Calculated properties

| compound | space group | theory | result |
|---|---|---|---|
| rhombohedral RbRu(NH3)6(ClO4)2Cl2 | R-3, #148 | r²SCAN+rVV10 shifted to the HSE06 gap | refractive index at 589 nm (across c) 1.63; refractive index at 589 nm (along c) 1.62 |
| orthorhombic GaRhS3 | Pnma, #62 | r²SCAN shifted to the HSE06 gap | refractive index at 589 nm (along a) 2.87; refractive index at 589 nm (along b) 3.15; refractive index at 589 nm (along c) 2.94 |
| orthorhombic ZrGeTeSe3 | Cmc21, #36 | r²SCAN+rVV10 shifted to the HSE06 gap | refractive index at 589 nm (along a) 3.87; refractive index at 589 nm (along b) 3.24; refractive index at 589 nm (along c) 3.62 |
| Li2TlReCl8 | P-1 | r²SCAN+rVV10 shifted to the HSE06 gap | refractive index at 589 nm (along c) 1.99; refractive index at 589 nm (at 21° from b) 1.84; refractive index at 589 nm (perpendicular to the bc plane) 1.96 |
| monoclinic Pb2Cu2Cl7 | C2/m, #12 | r²SCAN+rVV10 shifted to the HSE06 gap | refractive index at 589 nm (at 11° from a) 0.01; refractive index at 589 nm (at 20° from c) 1.96; refractive index at 589 nm (along b) 1.97 |
| beta-C2H2CaO4 | - | r²SCAN+rVV10 shifted to the HSE06 gap | refractive index at 589 nm (across c) 1.61; refractive index at 589 nm (along c) 1.55 |
| orthorhombic Rb3AlBi2 | Ibam, #72 | r²SCAN+rVV10 shifted to the HSE06 gap | refractive index at 589 nm (along a) 3.13; refractive index at 589 nm (along b) 2.94; refractive index at 589 nm (along c) 3.26 |
| Y2O2(SeO4) | I41/acd | r²SCAN shifted to the HSE06 gap | refractive index at 589 nm (across c) 1.92; refractive index at 589 nm (along c) 1.96 |
| trigonal K2SnS6O21 | P-3, #147 | r²SCAN shifted to the HSE06 gap | refractive index at 589 nm (across c) 1.56; refractive index at 589 nm (along c) 1.57 |
| Cs2U3O8(TeO3)2 | P-1 | r²SCAN shifted to the HSE06 gap | refractive index at 589 nm (at 7° from c) 1.83; refractive index at 589 nm (at 48° from b) 1.87; refractive index at 589 nm (at 35° from a) 1.92 |
| rhombohedral Li2PtI6 | R-3, #148 | r²SCAN+rVV10 shifted to the HSE06 gap | refractive index at 589 nm (across c) 3.69; refractive index at 589 nm (along c) 3.78 |
| monoclinic Tl2HgBr4 | C2/m, #12 | r²SCAN+rVV10 shifted to the HSE06 gap | refractive index at 589 nm (along a) 2.28; refractive index at 589 nm (along b) 2.39; refractive index at 589 nm (perpendicular to the ab plane) 2.49 |
| C14H12Br2O6Zn | C2/c | r²SCAN+rVV10 shifted to the HSE06 gap | refractive index at 589 nm (along b) 1.82; refractive index at 589 nm (at 44° from a) 1.84; refractive index at 589 nm (at 29° from c) 1.87 |
| orthorhombic Sr2InAlS5 | Cmc21, #36 | r²SCAN shifted to the HSE06 gap | refractive index at 589 nm (along a) 2.40; refractive index at 589 nm (along b) 2.37; refractive index at 589 nm (along c) 2.37 |
| RbKMgH4 | Cmcm | r²SCAN shifted to the HSE06 gap | refractive index at 589 nm (along a) 1.76; refractive index at 589 nm (along b) 1.75; refractive index at 589 nm (along c) 1.76 |
| Ca8As5Cl | I-4 | r²SCAN+rVV10 shifted to the HSE06 gap | refractive index at 589 nm (across c) 3.28; refractive index at 589 nm (along c) 3.38 |
| orthorhombic PaI2Br2 | Pbam, #55 | r²SCAN+rVV10 shifted to the HSE06 gap | refractive index at 589 nm (along a) 2.00; refractive index at 589 nm (along b) 2.01; refractive index at 589 nm (along c) 3.81 |
| Cs2K2CdSb2 | R-3m | r²SCAN+rVV10 shifted to the HSE06 gap | refractive index at 589 nm (across c) 2.65; refractive index at 589 nm (along c) 4.09 |
| monoclinic CaVO2(PO4) | P21/c, #14 | r²SCAN shifted to the HSE06 gap | refractive index at 589 nm (at 29° from c) 1.94; refractive index at 589 nm (at 34° from a) 2.00; refractive index at 589 nm (along b) 2.09 |
| CsMo3O8 | P-3m1 | r²SCAN+U shifted to the HSE06 gap | refractive index at 589 nm (across c) 2.30; refractive index at 589 nm (along c) 2.15 |
| orthorhombic PtPS | Pbcn, #60 | r²SCAN+rVV10 shifted to the HSE06 gap | refractive index at 589 nm (along a) 3.14; refractive index at 589 nm (along b) 3.62; refractive index at 589 nm (along c) 3.60 |
| triclinic SrSi7P10 | P1, #1 | r²SCAN shifted to the HSE06 gap | refractive index at 589 nm (nearly perpendicular to the bc plane) 3.52; refractive index at 589 nm (at 53° from b) 3.65; refractive index at 589 nm (at 36° from c) 3.70 |
| trigonal Ba3CaPa2O9 | P-3m1, #164 | r²SCAN shifted to the HSE06 gap | refractive index at 589 nm (across c) 1.95; refractive index at 589 nm (along c) 1.96 |
| SrBiBS4 | C2/m | r²SCAN+rVV10 shifted to the HSE06 gap | refractive index at 589 nm (at 38° from a) 2.54; refractive index at 589 nm (at 26° from c) 2.81; refractive index at 589 nm (along b) 3.14 |